Task: estimate the r2SCAN+U result for K2MnOF4 in P4/mmm.
Answer: density 2.98 g/cm³ and energy above competing phases 17 meV/atom

Q: What does GGA-PBEsol give for LiTi2Al3 in Cmmm?
A: The density is 3.28 g/cm³ and the states at Fermi level is 0.50 per eV per atom.

Task: estimate the r²SCAN result for LiFeCoGe in F-43m.
Answer: density 6.96 g/cm³, cohesive energy 3.87 eV/atom and states at Fermi level 0.157 per eV per atom

Task: estimate the LDA result for ordered AlTa0.5Nb0.5Se4 in C2/m.
Answer: density 6.335 g/cm³, mean distance to the nearest neighbour 2.494 Å, lattice constant a 11.26 Å, lattice constant b 7.089 Å, lattice constant c 6.314 Å and β of the conventional cell 93.22 °